DFT results

Compound	Space group	System	Theory	Result
BiSbAs₂	R3m	uniaxially strained by +1% along [11̄00]	r2SCAN+D3(BJ)	unit cell dimension a 4.041 Å; c lattice constant 24.02 Å; theoretical density 7.092 g/cc; mean NN distance 2.743 Å; shortest As–X distance (X in the first shell) 2.713 Å; distance from arsenic to the furthest atom in its first coordination sphere 2.783 Å
PtNi₂CuAl₄	Pmmm	-	r2SCAN	unit cell dimension a 2.946 Å; lattice parameter b 5.834 Å; c lattice constant 5.914 Å
ordered Cd₀.₇₅Zn₀.₂₅S₀.₇₅Te₀.₂₅	P3m1	+1.5% (0001) biaxial strain	r2SCAN	unit cell dimension a 4.240 Å; c lattice constant 13.66 Å; theoretical density 4.890 g/cc; mean NN distance 2.517 Å; shortest Zn–X distance (X in the first shell) 2.327 Å; distance from zinc to the furthest atom in its first coordination sphere 2.520 Å
Ca₃LaY₃Te₈	R3̄m	Sc_Y defect, on 1 of 6 sublattice sites	r2SCAN	unit cell dimension a 8.788 Å; c lattice constant 21.88 Å; mean distance between the dopant and its 6 nearest neighbours 3.023 Å; change in average atomic volume -0.957 %